Ti2ZrHfO8 (P-4m2, #115)
functional: PET-MAD-S 1.6 (machine-learned potential)
unit-cell volume: 126.9 Å³
number of formula units Z: 1

BiSnCu2 (P-6m2, #187)
functional: optB88-vdW
unit-cell volume: 85.01 Å³
number of formula units Z: 1
volume per atom: 21.25 Å³

Mn2Mo3O8 (P63mc)
functional: vdW-DF-cx
unit-cell volume (26 atoms): 292.0 Å³
volume per atom: 11.23 Å³

Al5Co3 (Pm, #6)
functional: PBEsol
unit-cell volume (Z = 1): 100.5 Å³

NaCl-type barium polonide
functional: PBEsol
unit-cell volume: 354.3 Å³
number of formula units Z: 4

K2CdSnO4 (Pmn21)
functional: r2SCAN+rVV10
unit-cell volume (16 atoms): 298.9 Å³
volume per atom: 18.68 Å³

Zn3CaSe4 (P-43m, #215)
functional: PET-MAD-S 1.6 (machine-learned potential)
unit-cell volume: 205.0 Å³
number of formula units Z: 1

cubic gallium(III) nitride
functional: MS2
unit-cell volume: 94.79 Å³
number of atoms in the cell: 8
volume per atom: 11.85 Å³

InAl3As3P (Amm2)
functional: r2SCAN
unit-cell volume: 376.1 Å³
number of formula units Z: 2

AlSc3 (P63/mmc, #194)
functional: PBEsol
unit-cell volume (8 atoms): 167.8 Å³

SiC (Pmma)
functional: PBE
unit-cell volume (Z = 2): 42.97 Å³

InCuNiPd (Pmmm, #47)
functional: SevenNet-0 (machine-learned potential)
unit-cell volume (Z = 1): 58.25 Å³
volume per atom: 14.56 Å³

magnesium aluminum oxide spinel
functional: r2SCAN+U+rVV10
unit-cell volume (56 atoms): 525.8 Å³

Ge4SSe3 (Pm, #6)
functional: rev-vdW-DF2
unit-cell volume: 182.7 Å³
number of atoms in the cell: 8

SnTiS4 (Imma, #74)
functional: SevenNet-0 (machine-learned potential)
unit-cell volume: 535.2 Å³
number of atoms in the cell: 24

cadmium germanium nitride (CdGeN2) (I-42d, #122)
functional: PBEsol
unit-cell volume (Z = 4): 207.7 Å³
volume per atom: 12.98 Å³